First-principles data

Cr5Al (P4/mmm)
functional: r2SCAN
remark: doubtful; another spin order may be lower
total spin moment: 2.93 μB per formula unit

CeTeCl (P4/nmm)
functional: PBEsol+SOC
remark: other calculations of this phase find no net moment
net magnetic moment: 0.90 μB per formula unit